compound  symmetry  theory  result
Ag2 Ti1  P6/mmm, hexagonal  r2SCAN  CIE 1976 lightness 82; a* value -1; CIE 1976 b* coordinate 13; colour coordinate C* (CIELAB) 13
CuAg2Al6  Immm  r2SCAN  volume-normalised absorption cross-section of a small spherical particle in water over 400–700 nm 11 μm²/μm³; volume-normalised absorption cross-section of a small spherical particle in water over 700–1350 nm 7.0 μm²/μm³